## LiBr (110)/monoclinic Al2O3 (100) heterojunction
r²SCAN+rVV10 with HSE06 band edges results
ΔEv (LiBr relative to Al2O3): 1.14 eV
ΔEc (LiBr relative to Al2O3): 0.63 eV

## Ge2Sb2Te5 (0001)/SrZn2As2 (0001) heterojunction
r²SCAN+rVV10 with HSE06 band edges results
ΔEv (Ge2Sb2Te5 relative to SrZn2As2): -0.48 eV
ΔEc (Ge2Sb2Te5 relative to SrZn2As2): -1.23 eV

## XeIF7 (112)/cubic HfO2 (110) heterojunction
r²SCAN+rVV10 with HSE06 band edges results
ΔEv (XeIF7 relative to HfO2): -0.840 eV
ΔEc (XeIF7 relative to HfO2): -1.58 eV

## F-43m TmNiSb(110) on Pn-3m Cu2O(110)
r²SCAN+rVV10 with HSE06 band edges results
remark: 4f levels left out
ΔEv (TmNiSb relative to Cu2O): 1.43 eV
ΔEc (TmNiSb relative to Cu2O): -0.14 eV